Simulation summary

With r2SCAN, we obtain for LiBi₃O₄Br₂ (Amm2) an energy above hull of 0.0 meV/atom, a cohesive energy of 3.69 eV/atom, a density of 7.42 g/cm³ and a formation energy with spin-orbit coupling of -1.309 eV/atom.
Calculations on RbK₂NpO₅ (Immm) with r2SCAN yield an energy above hull of 0.0 meV/atom, a cohesive energy of 4.75 eV/atom, a density of 4.76 g/cm³ and a formation energy with spin-orbit coupling of -2.459 eV/atom.
Calculations on C₄H₆N₂O₄ (P-1) with r²SCAN+rVV10 yield an energy above hull of 151 meV/atom, a cohesive energy of 4.75 eV/atom and a density of 1.77 g/cm³.
Calculations on K2AuPuO6 (I4/mmm) with r2SCAN yield an energy above hull of 41 meV/atom, a cohesive energy of 4.32 eV/atom, a density of 6.60 g/cm³ and a formation energy with spin-orbit coupling of -1.846 eV/atom.
With r2SCAN, we obtain for Rb₂LiPbF₆ (R-3m) an energy above hull of 43 meV/atom, a cohesive energy of 3.86 eV/atom, a density of 4.69 g/cm³ and a formation energy with spin-orbit coupling of -2.714 eV/atom.
Calculations on MnSnGeO₅ (C2/c) with r²SCAN+U yield an energy above hull of 44 meV/atom, a density of 5.51 g/cm³ and a formation energy with spin-orbit coupling of -1.938 eV/atom.
With r2SCAN, we obtain for Si₂BAs (I-42d) an energy above hull of 20 meV/atom, a cohesive energy of 4.69 eV/atom and a density of 3.63 g/cm³.
With r2SCAN, we obtain for Na₂Cr₂HfS₆ (C2/m) an energy above hull of 0.0 meV/atom, a cohesive energy of 4.45 eV/atom, a density of 3.93 g/cm³ and a formation energy with spin-orbit coupling of -1.430 eV/atom.